Calculated properties

NiB48As8 (Cm, monoclinic)
functional: HSE06
calculated E_gap with SO coupling: 2.13 eV

ZrTiTaW2C5 (P3m1, trigonal)
functional: r2SCAN
calculated density: 11.39 g cm⁻³
energy above the convex hull of competing phases: 101 meV/atom
energy of cohesion: 7.76 eV atom⁻¹
DOS at EF: 0.29 per eV per atom

Pd6CuAs (I4/mmm, tetragonal)
functional: r2SCAN
calculated band-gap energy: 0.0 eV

Sr2YSnN3 (Pnma)
functional: r2SCAN
calculated density: 5.34 g cm⁻³
energy of cohesion: 4.62 eV atom⁻¹